{"formula": "Na8GeAs4", "sg": "Fd-3m", "case": "O-on-As substitution", "xc": "r2SCAN with HSE06 band edges", "E(+/0) - E_VBM [eV]": 0.69, "donor ionization energy (+/0) [eV]": 0.02}
{"formula": "carbon substituting for arsenic at the Pd(001)/GaAs(001) interface", "case": "incorporated dose: 0.78x10^14 at/cm2", "xc": "r2SCAN", "remark": "an idealized interface; this method failed its lab check on Si and Ge", "dopant-induced shift of the electron Schottky barrier [eV]": 0.04}
{"formula": "AuAlSn", "sg": "C2/m", "xc": "r2SCAN", "width of the hyperbolic frequency range [eV]": 0.00, "average interband ε₂ between 800 and 2500 nm": 55}
{"formula": "Th2AmO6", "sg": "P-3m1", "xc": "r2SCAN", "Am-site μ_spin magnitude (incl. SOC) [Bohr magnetons]": 4.47}
{"formula": "Cs3NaPu2Br9", "sg": "P-3m1", "xc": "r2SCAN+U", "calculated band gap Eg [eV]": 0.0}
{"formula": "Mg3P2O8", "sg": "Cmce", "case": "-1% (001) biaxial strain", "xc": "HSE06", "calculated band gap Eg [eV]": 7.2}
{"formula": "Mg2ZrRh3", "sg": "P-3m1", "xc": "r2SCAN", "volume-normalised absorption cross-section of a small spherical particle in water over 400–700 nm [μm²/μm³]": 17, "volume-normalised absorption cross-section of a small spherical particle in water over 700–1350 nm [μm²/μm³]": 5.2}
{"formula": "MgVBr6", "sg": "R-3", "xc": "r2SCAN", "density of states N(E) averaged over approximately EF ± 0.2 eV [states/eV per atom]": 0.521, "near-EF spin polarization [%]": 99.73, "maximum site-projected spin moment [Bohr magnetons]": 1.410}
{"formula": "C15H11ClO2", "sg": "P-1", "xc": "r2SCAN+rVV10", "G-modulus [GPa]": 7.0, "Young's modulus [GPa]": 18.3, "negative ratio of transverse to axial strain": 0.30, "density ρ [g/cm^3]": 1.56, "K [GPa]": 13.1, "universal anisotropy index A^U": 2.5}
{"formula": "Cu2MnSiSe4", "sg": "I-42m", "case": "+1.6% biaxial strain in the (001) plane, other dimensions held", "xc": "M06-SX", "maximum site-projected spin moment [Bohr magnetons]": 4.569}
{"formula": "SrCu4S3", "sg": "Cmcm", "case": "(0 0 1)-oriented surface, SrS termination above Cu, from the bulk band edges", "xc": "r2SCAN", "surface electron affinity χ [eV]": 3.1}
{"formula": "InSb(111)A/La4Ti3O12(0001) junction", "xc": "r2SCAN+rVV10", "interfacial work of separation [J/m^2]": 0.812, "shortest interfacial contact distance [angstrom]": 2.27, "interface dipole potential [eV]": 1.29}
{"formula": "La2IrO6", "sg": "P21/c", "xc": "HSE06", "calculated band gap Eg [eV]": 2.0}
{"formula": "C12H12Cl2CoN2", "sg": "P-1", "xc": "r2SCAN+rVV10", "effective mass of electrons at an angle of 23° to [110] [m_0]": 28}
{"formula": "YCr3O9", "sg": "P1", "xc": "r2SCAN+U", "calculated minimum direct energy gap [eV]": 0.82}
{"formula": "NiPdSe4", "sg": "P2/m", "xc": "r2SCAN+rVV10", "average volume of nickel atoms by Bader partitioning [Å3]": 10.6, "average volume of palladium atoms by Bader partitioning [Å3]": 15.7, "average volume of selenium atoms by Bader partitioning [Å3]": 21.9}
{"formula": "LiTaO3 (lithium metatantalate)", "sg": "P-1", "case": "300 K", "xc": "r2SCAN", "median speed of heat-carrying phonons along the highest-κ direction [km s⁻¹]": 2.6, "median relaxation time of heat-carrying phonons along the highest-κ direction [ps]": 11}
{"formula": "SiO2 (silicon dioxide)", "sg": "I-42d", "case": "uniaxial strain ε = +3% along [110]", "xc": "PBEsol", "lowest zone-center optical phonon frequency (negative if imaginary) [1/cm]": 110.3, "average high-frequency dielectric constant": 2.204, "directionally averaged long-wavelength refractive index": 1.484, "observed": "unstrained SiO2 (amorphous): electronic permittivity 2.13 (293 K, square of refractive index); unstrained SiO2 (tridymite): refractive index 1.47 (average)"}
{"formula": "tungstenite (tungsten disulphide)", "sg": "P63/mmc", "case": "vacancy–N complex (v_W–N_S)", "xc": "HSE06", "remark": "N_S–v_W(-3) may not be converged", "total magnetisation (charge state -3) [Bohr magnetons]": 0}
{"formula": "Pt8Al", "sg": "I4/mmm", "xc": "r2SCAN", "Drude plasma frequency [eV]": 6.16, "rms electron group velocity at EF [×10⁵ m/s]": 4.57, "electrical resistivity times electron MFP [×10⁻¹⁶ Ω m²]": 6.75, "minimum plasma frequency [eV]": 5.90, "maximum plasma frequency [eV]": 6.65, "electrical resistivity times electron mean free path (ρ·λ) for transport along the best axis [×10⁻¹⁶ Ω m²]": 6.03}
{"formula": "Ti2Ru3IrAl2", "sg": "P4/mmm", "case": "neutral Ru-on-Ti antisite defect, 32-atom host supercell, chemical potentials taken from the elemental phases", "xc": "PBEsol", "E_form [eV]": 2.5}
{"formula": "K4PbF6", "sg": "R-3c", "case": "neutral Cu interstitial, 44-atom cell", "xc": "CAM-B3LYP", "calculated energy gap between occupied and unoccupied states [eV]": 4.439, "net magnetic moment of the simulation cell (spin only) [Bohr magnetons]": 1, "maximum site-projected spin moment [Bohr magnetons]": 0.214}
{"formula": "SrSbBiO6", "sg": "P312", "xc": "LDA", "average high-frequency dielectric constant": 3.909, "directionally averaged long-wavelength refractive index": 1.977, "ne − no": -0.269}
{"formula": "cubic lutetium digermanate", "case": "holes", "xc": "r2SCAN+SOC", "thermoelectric power at 900 K and a carrier density of 1e+18 cm⁻³ [μV/K]": 847, "thermoelectric power at 900 K and a carrier density of 1e+19 cm⁻³ [μV/K]": 648, "thermoelectric power at 900 K and a carrier density of 1e+20 cm⁻³ [μV/K]": 450, "thermoelectric power at 900 K and a carrier density of 1e+21 cm⁻³ [μV/K]": 250}